DFT results

Calculations on In4GaAs3Bi2 in No. 44 with r2SCAN meta-GGA yield a cell volume V of 507.3 Å³ and a number of atoms in the cell of 20.

With r2SCAN meta-GGA, we obtain for Tl3CrTe3 in No. 176 a volume of the unit cell (14 atoms) of 490.0 Å³.

Calculations on TaNbRu5Co in No. 25 with AM05 yield a volume of the conventional unit cell of 110.3 Å³, a number of atoms in the cell of 8 and a volume per atom of 13.79 Å³.

Calculations on Ca4Tm9H4O8F15 in No. 186 with r2SCAN meta-GGA yield a unit-cell volume (Z = 2) of 983.2 Å³.

Calculations on ZnPtF6 in No. 148 with HSE06 hybrid DFT yield a unit cell volume (hexagonal axes, 24 atoms) of 312.6 Å³.

With HSE12s, we obtain for LaRu2Si2N in No. 139 a cell volume (12 atoms) of 188.4 Å³.

Calculations on B2 AuZn with WC yield a unit cell volume of 30.88 Å³ and a number of formula units Z of 1.

With r2SCAN+U, we obtain for RbFe(SO4)2 in No. 147 a cell volume (12 atoms) of 171.0 Å³.